crystal	space group	functional	result
zinc-blende aluminum monophosphide	-	GFN1-xTB (tight binding)	unit cell volume (Z = 4) 171.9 Å³
monoclinic O<sub>6</sub>Sr<sub>3</sub>Ta	P2<sub>1</sub>/c	r2SCAN	unit cell volume 305.0 Å³; number of atoms in the cell 20